Computed values

[r²SCAN] Ge2O6Sn (Pbcn): net magnetic moment = 0.00 μB/formula unit
[r²SCAN] NaAg2GaF6 (P21/c): net magnetic moment = 0.00 μB/formula unit
[HSE06+D3] AgCl15Mn16O48 (Pm): net magnetic moment = 0.00 μB/formula unit
[r²SCAN] As2KPt2Y (P63/mmc): net magnetic moment = 0.00 μB/formula unit